Calculated properties

Task: estimate the SevenNet-0 (machine-learned potential) result for ordered Hf₀.₅Zr₀.₅O₂ (No. 119).
Answer: unit-cell volume (12 atoms) 174.9 Å³

Task: estimate the PBEsol result for Zr2Ti2N3 (C2/m).
Answer: volume of the unit cell (Z = 2) 169.2 Å³

Q: What does PBE give for cubic double perovskite Sr₂CrRuO₆?
A: The cell volume V is 475.6 Å³ and the number of formula units Z is 4.

Q: What does LDA give for cubic RuPd₃ (No. 221)?
A: The unit cell volume (4 atoms) is 55.44 Å³.

Q: What does SevenNet-l3i5 (machine-learned potential) give for tetragonal Hf₄MoSi₃ (No. 140)?
A: The unit-cell volume (Z = 4) is 559.8 Å³.

Q: What does r2SCAN+rVV10 give for MnP-type NiSi?
A: The cell volume is 94.48 Å³ and the number of formula units Z is 4.

Q: What does PBEsol give for Zr2Ti2Zn (Cmmm)?
A: The unit cell volume (Z = 4) is 366.5 Å³.

Task: estimate the MS2 result for A15 Mo3Ga (Pm-3n).
Answer: cell volume V 119.4 Å³ and number of atoms in the cell 8

Task: estimate the PBEsol result for monoclinic B₆N₅Sb (No. 8).
Answer: volume of the conventional unit cell 191.8 Å³, number of atoms in the cell 24 and volume per atom 7.992 Å³

Q: What does PET-MAD-S 1.6 (machine-learned potential) give for trigonal MgCd₂ZnO₄ (No. 156)?
A: The unit-cell volume is 111.6 Å³, the number of formula units Z is 1 and the volume per atom is 13.95 Å³.

Q: What does r2SCAN give for rhombohedral LuYCl₆ (No. 148)?
A: The cell volume (hexagonal axes, 24 atoms) is 664.8 Å³.

Task: estimate the r2SCAN+rVV10 result for monoclinic Ba₄PbSeBr₂ (No. 10).
Answer: volume of the unit cell (Z = 1) 317.8 Å³

Task: estimate the N12 result for tetragonal YIn₂Ga₂ (No. 139).
Answer: volume of the unit cell 230.6 Å³ and number of formula units Z 2

Task: estimate the LDA result for Ti2GeSi3 (Aem2).
Answer: unit cell volume 338.7 Å³, number of formula units Z 4 and volume per atom 14.11 Å³

Q: What does PBEsol give for hexagonal Nb₂Mn₃Al (No. 194)?
A: The cell volume is 160.2 Å³, the number of formula units Z is 2 and the volume per atom is 13.35 Å³.

Q: What does HISS give for monoclinic ordered ZnSnS₁.₅Se₀.₅ (No. 8)?
A: The unit cell volume (16 atoms) is 399.5 Å³ and the volume per atom is 24.97 Å³.

Q: What does HSE06 give for rhombohedral Mo₄S₇Te (No. 160)?
A: The volume of the conventional unit cell (hexagonal axes) is 681.6 Å³ and the number of formula units Z is 3.

Task: estimate the SevenNet-l3i5 (machine-learned potential) result for cubic Mn₂CoSn (No. 216).
Answer: unit cell volume (Z = 4) 230.1 Å³

Task: estimate the MACE-MPA-0 (machine-learned potential) result for rock-salt YN (No. 225).
Answer: cell volume V (8 atoms) 118.8 Å³

Q: What does PET-MAD-S 1.6 (machine-learned potential) give for monoclinic CdCuAg₄ (No. 12)?
A: The volume of the conventional unit cell is 202.1 Å³, the number of formula units Z is 2 and the volume per atom is 16.84 Å³.

Q: What does r2SCAN give for TbCl2F (C2/c)?
A: The volume of the unit cell is 331.4 Å³ and the number of atoms in the cell is 16.

Q: What does r2SCAN give for hexagonal Ca₃La₂Ge₃ (No. 193)?
A: The unit cell volume is 480.2 Å³ and the number of formula units Z is 2.

Task: estimate the r2SCAN+U result for Tl2CoVCl6 (Fm-3m).
Answer: cell volume (Z = 4) 967.2 Å³

Task: estimate the r2SCAN result for Ca2Rh4ZnSb3 (P-4m2).
Answer: cell volume V 202.2 Å³, number of atoms in the cell 10 and volume per atom 20.22 Å³

Task: estimate the r2SCAN+rVV10 result for rhombohedral HfP₂S₆ (No. 146).
Answer: conventional cell volume (hexagonal axes) 627.8 Å³ and number of atoms in the cell 27

Q: What does WC give for cubic MgLa₃Mn (No. 221)?
A: The unit cell volume (5 atoms) is 145.1 Å³ and the volume per atom is 29.02 Å³.

Task: estimate the r2SCAN result for ZrNbGe2Sb2 (P4mm).
Answer: conventional cell volume (6 atoms) 120.8 Å³ and volume per atom 20.13 Å³

Task: estimate the SevenNet-l3i5 (machine-learned potential) result for Ca2BiSbO6 (C2/m).
Answer: volume of the unit cell 287.8 Å³, number of atoms in the cell 20 and volume per atom 14.39 Å³

Task: estimate the r2SCAN result for Y6In2BO (Fm-3m).
Answer: unit cell volume (Z = 4) 948.4 Å³

Task: estimate the PET-OMat-S (machine-learned potential) result for tetragonal Li₂In₅Ag (No. 139).
Answer: volume of the conventional unit cell (16 atoms) 353.0 Å³

Task: estimate the r2SCAN result for orthorhombic ZnMoO₄ (No. 63).
Answer: volume of the conventional unit cell 314.2 Å³ and number of formula units Z 4

Q: What does SevenNet-l3i5 (machine-learned potential) give for BaMgCu2 (R-3m)?
A: The cell volume (hexagonal axes, Z = 3) is 306.9 Å³.